DFT results

Y2Ni3RhGa4 (P-4m2)
functional: r2SCAN
interband part of Im ε(ω) at a photon energy of 3 eV: 8.8
interband part of Im ε(ω) at a photon energy of 5 eV: 6.2

CaSc₂Ga₉ (P4/mmm, no. 123)
functional: r2SCAN
interband part of Im ε(ω) at a photon energy of 3 eV: 11
interband part of Im ε(ω) at a photon energy of 5 eV: 6.6

Mg₂Pt₂Ga (C2/c, no. 15)
functional: r2SCAN
interband part of Im ε(ω) at a photon energy of 3 eV: 9.8
interband part of Im ε(ω) at a photon energy of 5 eV: 5.9

Pd8PtAl2 (C2/m)
functional: r2SCAN
interband part of Im ε(ω) at a photon energy of 0.5 eV: 106
interband part of Im ε(ω) at a photon energy of 0.75 eV: 72
interband part of Im ε(ω) at a photon energy of 1 eV: 49
interband part of Im ε(ω) at a photon energy of 1.25 eV: 33
interband part of Im ε(ω) at a photon energy of 1.5 eV: 26
interband part of Im ε(ω) at a photon energy of 2 eV: 18

LaPtGe2 (Immm)
functional: r2SCAN
interband part of Im ε(ω) at a photon energy of 0.5 eV: 38
interband part of Im ε(ω) at a photon energy of 0.75 eV: 29
interband part of Im ε(ω) at a photon energy of 1 eV: 19
interband part of Im ε(ω) at a photon energy of 1.25 eV: 19
interband part of Im ε(ω) at a photon energy of 1.5 eV: 21
interband part of Im ε(ω) at a photon energy of 2 eV: 17

CsAmSe2 (R-3m)
functional: r2SCAN+rVV10
interband part of Im ε(ω) at a photon energy of 0.75 eV: 2.8
interband part of Im ε(ω) at a photon energy of 1.25 eV: 0.54
interband part of Im ε(ω) at a photon energy of 2 eV: 2.3

Y3SbAs2 (Immm)
functional: r2SCAN+rVV10
interband part of Im ε(ω) at a photon energy of 0.5 eV: 2.8
interband part of Im ε(ω) at a photon energy of 0.75 eV: 2.3
interband part of Im ε(ω) at a photon energy of 1 eV: 6.3
interband part of Im ε(ω) at a photon energy of 1.25 eV: 12
interband part of Im ε(ω) at a photon energy of 1.5 eV: 13
interband part of Im ε(ω) at a photon energy of 2 eV: 10

YNiRu2C (P4/mmm)
functional: r2SCAN
interband part of Im ε(ω) at a photon energy of 3 eV: 19
interband part of Im ε(ω) at a photon energy of 5 eV: 11

HoCo₂Ge₂ (I4/mmm, no. 139)
functional: r2SCAN
interband part of Im ε(ω) at a photon energy of 3 eV: 11
interband part of Im ε(ω) at a photon energy of 5 eV: 8.9

Sc₃Pd₄Ge₂Si₂ (Immm, no. 71)
functional: r2SCAN
interband part of Im ε(ω) at a photon energy of 0.5 eV: 27
interband part of Im ε(ω) at a photon energy of 0.75 eV: 18
interband part of Im ε(ω) at a photon energy of 1 eV: 13
interband part of Im ε(ω) at a photon energy of 1.25 eV: 19
interband part of Im ε(ω) at a photon energy of 1.5 eV: 25
interband part of Im ε(ω) at a photon energy of 2 eV: 19

Mn₂Co₂RhPtAl₂ (P-4m2, no. 115)
functional: r2SCAN
interband part of Im ε(ω) at a photon energy of 3 eV: 17
interband part of Im ε(ω) at a photon energy of 5 eV: 8.0

Sc₄AsSe₄ (I4/m, no. 87)
functional: r2SCAN
interband part of Im ε(ω) at a photon energy of 3 eV: 6.0
interband part of Im ε(ω) at a photon energy of 5 eV: 8.2

TiPt₅ (Cmmm, no. 65)
functional: r2SCAN
interband part of Im ε(ω) at a photon energy of 3 eV: 22
interband part of Im ε(ω) at a photon energy of 5 eV: 5.8

Sr2Au4Sn3Ge (P-4m2)
functional: r2SCAN
interband part of Im ε(ω) at a photon energy of 3 eV: 11
interband part of Im ε(ω) at a photon energy of 5 eV: 5.9

HfTi₃Mn₄ (P4/mmm, no. 123)
functional: r2SCAN
interband part of Im ε(ω) at a photon energy of 0.5 eV: 48
interband part of Im ε(ω) at a photon energy of 0.75 eV: 30
interband part of Im ε(ω) at a photon energy of 1 eV: 18
interband part of Im ε(ω) at a photon energy of 1.25 eV: 10
interband part of Im ε(ω) at a photon energy of 1.5 eV: 8.3
interband part of Im ε(ω) at a photon energy of 2 eV: 9.9

LaPdCuGa₂ (I-4m2, no. 119)
functional: r2SCAN
interband part of Im ε(ω) at a photon energy of 0.5 eV: 97
interband part of Im ε(ω) at a photon energy of 0.75 eV: 42
interband part of Im ε(ω) at a photon energy of 1 eV: 31
interband part of Im ε(ω) at a photon energy of 1.25 eV: 18
interband part of Im ε(ω) at a photon energy of 1.5 eV: 13
interband part of Im ε(ω) at a photon energy of 2 eV: 10

AgAsSeS (Pm, no. 6)
functional: r2SCAN
interband part of Im ε(ω) at a photon energy of 3 eV: 11
interband part of Im ε(ω) at a photon energy of 5 eV: 8.7

Sc3Zn3O (Fd-3m)
functional: r2SCAN
interband part of Im ε(ω) at a photon energy of 0.5 eV: 50
interband part of Im ε(ω) at a photon energy of 0.75 eV: 37
interband part of Im ε(ω) at a photon energy of 1 eV: 30
interband part of Im ε(ω) at a photon energy of 1.25 eV: 34
interband part of Im ε(ω) at a photon energy of 1.5 eV: 32
interband part of Im ε(ω) at a photon energy of 2 eV: 15

Pd₆ZnAl (Cmmm, no. 65)
functional: r2SCAN
interband part of Im ε(ω) at a photon energy of 0.5 eV: 71
interband part of Im ε(ω) at a photon energy of 0.75 eV: 69
interband part of Im ε(ω) at a photon energy of 1 eV: 55
interband part of Im ε(ω) at a photon energy of 1.25 eV: 30
interband part of Im ε(ω) at a photon energy of 1.5 eV: 21
interband part of Im ε(ω) at a photon energy of 2 eV: 20

CaAg₁₀Ga₂ (Fmmm, no. 69)
functional: r2SCAN
interband part of Im ε(ω) at a photon energy of 0.5 eV: 124
interband part of Im ε(ω) at a photon energy of 0.75 eV: 75
interband part of Im ε(ω) at a photon energy of 1 eV: 47
interband part of Im ε(ω) at a photon energy of 1.25 eV: 24
interband part of Im ε(ω) at a photon energy of 1.5 eV: 20
interband part of Im ε(ω) at a photon energy of 2 eV: 9.2

Hf4CoCu (P4/mmm)
functional: r2SCAN
interband part of Im ε(ω) at a photon energy of 0.5 eV: 58
interband part of Im ε(ω) at a photon energy of 0.75 eV: 45
interband part of Im ε(ω) at a photon energy of 1 eV: 35
interband part of Im ε(ω) at a photon energy of 1.25 eV: 30
interband part of Im ε(ω) at a photon energy of 1.5 eV: 27
interband part of Im ε(ω) at a photon energy of 2 eV: 22

Y₂RhIrAl (Imm2, no. 44)
functional: r2SCAN
interband part of Im ε(ω) at a photon energy of 0.5 eV: 64
interband part of Im ε(ω) at a photon energy of 0.75 eV: 47
interband part of Im ε(ω) at a photon energy of 1 eV: 28
interband part of Im ε(ω) at a photon energy of 1.25 eV: 20
interband part of Im ε(ω) at a photon energy of 1.5 eV: 17
interband part of Im ε(ω) at a photon energy of 2 eV: 13

BaSn (Cmcm, no. 63)
functional: r2SCAN
interband part of Im ε(ω) at a photon energy of 3 eV: 14
interband part of Im ε(ω) at a photon energy of 5 eV: 5.2

Pd4Pt3Ga (C2/m)
functional: r2SCAN
interband part of Im ε(ω) at a photon energy of 3 eV: 12
interband part of Im ε(ω) at a photon energy of 5 eV: 5.7

CaRh₂ (P6₃/mmc, no. 194)
functional: r2SCAN
interband part of Im ε(ω) at a photon energy of 0.5 eV: 58
interband part of Im ε(ω) at a photon energy of 0.75 eV: 66
interband part of Im ε(ω) at a photon energy of 1 eV: 41
interband part of Im ε(ω) at a photon energy of 1.25 eV: 39
interband part of Im ε(ω) at a photon energy of 1.5 eV: 28
interband part of Im ε(ω) at a photon energy of 2 eV: 19

Sr₂Ca₃Ag₂ (C2/m, no. 12)
functional: r2SCAN
interband part of Im ε(ω) at a photon energy of 0.5 eV: 87
interband part of Im ε(ω) at a photon energy of 0.75 eV: 38
interband part of Im ε(ω) at a photon energy of 1 eV: 21
interband part of Im ε(ω) at a photon energy of 1.25 eV: 15
interband part of Im ε(ω) at a photon energy of 1.5 eV: 12
interband part of Im ε(ω) at a photon energy of 2 eV: 5.4

MnFeAl (P4/nmm, no. 129)
functional: r2SCAN
interband part of Im ε(ω) at a photon energy of 3 eV: 11
interband part of Im ε(ω) at a photon energy of 5 eV: 7.4

Sr₆Zn₅In (Cmmm, no. 65)
functional: r2SCAN
interband part of Im ε(ω) at a photon energy of 3 eV: 3.9
interband part of Im ε(ω) at a photon energy of 5 eV: 4.9

CaY₂P (R-3m, no. 166)
functional: r2SCAN+rVV10
interband part of Im ε(ω) at a photon energy of 0.5 eV: 33
interband part of Im ε(ω) at a photon energy of 0.75 eV: 23
interband part of Im ε(ω) at a photon energy of 1 eV: 22
interband part of Im ε(ω) at a photon energy of 1.25 eV: 22
interband part of Im ε(ω) at a photon energy of 1.5 eV: 13
interband part of Im ε(ω) at a photon energy of 2 eV: 5.8

Ti₂TeS₂ (P2₁/m, no. 11)
functional: r2SCAN
interband part of Im ε(ω) at a photon energy of 0.5 eV: 41
interband part of Im ε(ω) at a photon energy of 0.75 eV: 36
interband part of Im ε(ω) at a photon energy of 1 eV: 32
interband part of Im ε(ω) at a photon energy of 1.25 eV: 22
interband part of Im ε(ω) at a photon energy of 1.5 eV: 15
interband part of Im ε(ω) at a photon energy of 2 eV: 8.6

LaYC₃ (I2₁3, no. 199)
functional: r2SCAN
interband part of Im ε(ω) at a photon energy of 0.5 eV: 59
interband part of Im ε(ω) at a photon energy of 0.75 eV: 50
interband part of Im ε(ω) at a photon energy of 1 eV: 41
interband part of Im ε(ω) at a photon energy of 1.25 eV: 35
interband part of Im ε(ω) at a photon energy of 1.5 eV: 18
interband part of Im ε(ω) at a photon energy of 2 eV: 5.9

Cu2AuSi (Pmm2)
functional: r2SCAN
interband part of Im ε(ω) at a photon energy of 0.5 eV: 27
interband part of Im ε(ω) at a photon energy of 0.75 eV: 27
interband part of Im ε(ω) at a photon energy of 1 eV: 29
interband part of Im ε(ω) at a photon energy of 1.25 eV: 36
interband part of Im ε(ω) at a photon energy of 1.5 eV: 31
interband part of Im ε(ω) at a photon energy of 2 eV: 13